First-principles data

At the r2SCAN level, a Va<sub>O</sub> (q = 0) center in MgMnAlO<sub>4</sub> (Imma, orthorhombic) (O-rich) shows a defect formation energy of 4.90 eV. At the HSE06 level, a neutral Ta-on-Mo antisite (site 3 of 3) in TaWMo6 (P4/mmm) (32-atom cell, from the pure elements) (remark: doubtful: it includes the strain energy of another functional's geometry) shows a defect formation energy of -0.27 eV. At the SevenNet-l3i5 (machine-learned potential) level, a Sr<sub>Mg</sub> (q = 0) center in SrMg<sub>2</sub>Rh<sub>2</sub> (P4/mbm, tetragonal) (30-atom cell, from the pure elements) shows a defect formation energy of 1.38 eV. At the PBEsol level, a Va<sub>Al</sub> (q = 0) center (site 3 of 6) in Ir<sub>3</sub>RhAl<sub>6</sub> (P3m1, trigonal) (30-atom cell, from the pure elements) shows a defect formation energy of 3.36 eV. According to r2SCAN, a neutral B vacancy in YWB4 (Pbam) (site 4h at 0.11 0.55 0.5, B-rich) has a defect formation energy of 2.87 eV. According to r2SCAN, a neutral Ru vacancy in Sc3MgRu2 (P4/mmm) (Ru-rich) has a defect formation energy of 1.86 eV. At the PBEsol level, a Va<sub>N</sub> (q = 0) center (next to 3 Hf, 1 Sc and 2 Zr) in ScHf<sub>2</sub>ZrN<sub>4</sub> (P2/m, monoclinic) (32-atom cell, from the pure elements) shows a defect formation energy of 3.61 eV. At the r2SCAN level, a Va<sub>Se</sub> (q = 0) center in ScZr<sub>4</sub>Se<sub>8</sub> (R-3m, rhombohedral) (site 6c at 0 0 0.25, Se-rich) shows a defect formation energy of 3.42 eV. At the PBEsol level, a C<sub>i</sub> (q = 0) center in Ca<sub>3</sub>Ag<sub>2</sub>Al<sub>7</sub> (R-3m, rhombohedral) (48-atom cell, from the pure elements) shows a defect formation energy of 1.85 eV. According to r2SCAN, a Va<sub>Pt</sub> (q = 0) center in GdPtP (P-6m2, hexagonal) (Pt-rich) has a defect formation energy of 1.83 eV. At the LDA level, a Te<sub>In</sub> (q = 0) center (6-fold site) in In<sub>2</sub>Ga<sub>2</sub>S<sub>3</sub>Te (Pm, monoclinic) (32-atom cell, from the pure elements) (remark: doubtful: it relaxed to a cell whose proportions differ from the given one's by over 8%) shows a defect formation energy of 1.69 eV. At the N12 level, a Va<sub>Ge</sub> (q = 0) center (4-fold site) in Ba<sub>2</sub>Pd<sub>4</sub>AuGe<sub>3</sub> (P-4m2, tetragonal) (30-atom cell, from the pure elements) (remark: doubtful: it includes the strain energy of another functional's geometry) shows a defect formation energy of 0.88 eV.